boehmite (AlHO$_{2}$) [Cmc2$_{1}$]; r2SCAN+rVV10; total spin moment per formula unit 0.00 μB
monoclinic Cu$_{2}$Ge$_{2}$O$_{5}$ [C2]; r²SCAN; magnetic moment 0.00 μB/formula unit
CsCl-type RuSi [Pm-3m]; GGA-PBE; total spin moment 0.00 μB per formula unit
KOsOBr4 [C2/m]; r2SCAN+rVV10 (remark: other calculations of this phase find no net moment); total spin moment 0.99 μB/formula unit
tetragonal GeHfLi [P4/nmm]; r²SCAN; magnetic moment per formula unit 0.00 μB
trigonal I$_{2}$La$_{2}$Pt [P$\bar{3}$m1]; vdW-DF-cx; net magnetic moment 0.00 μB per formula unit
orthorhombic Gd$_{2}$GeSi [Amm2]; GGA-PBE (remark: another spin order may be lower); total spin moment 14.52 μB per formula unit
cubic NTi$_{2}$ [Fd$\bar{3}$m]; r²SCAN; total spin moment 0.00 μB per formula unit
rhombohedral BeK$_{4}$P$_{2}$ [R$\bar{3}$m]; r2SCAN+rVV10; magnetic moment 0.00 μB per formula unit
ErNbO4 (erbium niobate) [I-4m2]; HSE (remark: another spin order may be lower); net moment per formula unit 3.0 μB
rhombohedral MgS$_{2}$Zn [R$\bar{3}$m]; r2SCAN+rVV10; magnetic moment per formula unit 0.00 μB
Zn2MoO5 [Ama2]; r²SCAN; magnetic moment 0.00 μB per formula unit
tetragonal Hg$_{2}$SSe [P$\bar{4}$m2]; r²SCAN; net moment per formula unit 0.00 μB
hexagonal B$_{4}$Hf$_{2}$SnTi [P$\bar{6}$m2]; r²SCAN; total spin moment per formula unit 0.00 μB
Hf3Co8Au [R3m]; rMS-RPBEl (remark: another spin order may be lower); total magnetic moment 8.78 μB per formula unit
monoclinic In$_{3}$N$_{5}$Y$_{2}$ [P2$_{1}$]; r²SCAN; net magnetic moment 0.00 μB per formula unit